Simulation summary

Tl6Ge2O7 (space group P-3, #147) | r2SCAN meta-GGA | me*: 0.41 m_e
KRb3Li4Te4 (potassium rubidium lithium telluride) (space group I4mm, #107), under biaxial strain of -1% in the (001) plane | HSE06 hybrid DFT | me*: 0.25 m_e
GaSb2O4Br (space group P4/mmm, #123) | TASK | me*: 0.29 m_e
ZnAlF5·2H2O (space group Imma) | r2SCAN meta-GGA | me*: 0.54 m_e
Y2ScAlO6 (yttrium scandium aluminum oxide) (space group R-3, #148) | r²SCAN+rVV10 | me*: 0.97 m_e
Zr3PtS4Se4 (space group P3m1, #156) | r²SCAN+D3(BJ) | me*: 0.55 m_e
CH6GeI3N3 (space group P21/c, #14) | r²SCAN+rVV10 | me*: 1.30 m_e
Si2CN4 (space group Aea2, #41), uniaxially strained by +0.5% along [010] | GFN1-xTB (tight binding) | me*: 1.59 m_e